DFT results

crystal; symmetry; method; log moment slope with log volume; hydrostatic bulk modulus [GPa]
Sn2Hf2Sc2C; I4/mmm, No. 139; r2SCAN; 3.14; 99.9
Zr2CoZn; P4/mmm; r2SCAN; 0.87; 121
Th7Te12; P-6, No. 174; r2SCAN+rVV10; 1.09; 75.0
PdRh5Fe2; I4/mmm, No. 139; r2SCAN; 0.57; 235
Fe6MnP4; P-6m2, No. 187; r2SCAN; 1.85; 136
GaVRh2; P4/mmm, No. 123; r2SCAN; 3.74; 219
Al4Au3TiLa2; P-4m2, No. 115; r2SCAN; 5.31; 94.1
FeTi6As2; P-62m, No. 189; r2SCAN; 6.51; 137
Zn6PdTi; Amm2, No. 38; r2SCAN; 3.83; 112
Au4TiSc5; P4/mmm, No. 123; r2SCAN; 1.06; 101
CoCu5; C2/m; r2SCAN; 0.44; 162
Ba3Zn2; P4/mmm; r2SCAN; 1.65; 16.5